{"formula": "AlBNSb", "sg": "P3m1, no. 156", "xc": "r2SCAN meta-GGA", "density of states within about 0.4 eV of the Fermi level [states/eV per atom]": 0.225}
{"formula": "V4CaO8", "sg": "P1, no. 1", "case": "neutral vanadium vacancy defect (Va_V) (site 2 of 4), 26-atom supercell", "xc": "HSE06 hybrid DFT", "density of states within about 0.4 eV of the Fermi level [states/eV per atom]": 0.000, "net spin moment of the cell [μB]": 7, "largest spin moment on one atom [μB]": 0.874}
{"formula": "RuMnTaTi", "sg": "Cmm2, no. 35", "xc": "HSE06 hybrid DFT", "density of states within about 0.4 eV of the Fermi level [states/eV per atom]": 0.171}
{"formula": "Pd2NbTi3", "sg": "P4/mmm, no. 123", "xc": "HSE06 hybrid DFT", "density of states within about 0.4 eV of the Fermi level [states/eV per atom]": 0.848}
{"formula": "RuTaGe", "sg": "P-6m2, no. 187", "case": "neutral Ta vacancy defect (Vac_Ta), 36-atom supercell", "xc": "r2SCAN meta-GGA", "density of states within about 0.4 eV of the Fermi level [states/eV per atom]": 0.560}
{"formula": "Pt3CaP", "sg": "I4mm, no. 107", "xc": "TM", "density of states within about 0.4 eV of the Fermi level [states/eV per atom]": 0.487}
{"formula": "NiCo3V2Si6", "sg": "R3m, no. 160", "xc": "DFT (PBEsol)", "density of states within about 0.4 eV of the Fermi level [states/eV per atom]": 0.443}
{"formula": "Ag2InY3", "sg": "P-3m1, no. 164", "xc": "r2SCAN meta-GGA", "density of states within about 0.4 eV of the Fermi level [states/eV per atom]": 0.752}
{"formula": "Pd9WMg2", "sg": "P4/mmm, no. 123", "case": "Sn-on-Mg substitution (Sn_Mg), 1 out of 8", "xc": "r2SCAN meta-GGA", "density of states within about 0.4 eV of the Fermi level [states/eV per atom]": 0.550}
{"formula": "GaAl2Zn6V3", "sg": "C2/m, no. 12", "case": "under biaxial strain of -2.25% in the (001) plane", "xc": "optB86b-vdW", "density of states within about 0.4 eV of the Fermi level [states/eV per atom]": 0.377}
{"formula": "TiMo7", "sg": "R-3m", "xc": "DFT (PBEsol)", "density of states within about 0.4 eV of the Fermi level [states/eV per atom]": 0.544}
{"formula": "In2Fe3B2", "sg": "Cmmm, no. 65", "case": "ferromagnetic (100) planes stacked antiferromagnetically", "xc": "r2SCAN meta-GGA", "density of states within about 0.4 eV of the Fermi level [states/eV per atom]": 0.533, "largest spin moment on one atom [μB]": 2.590}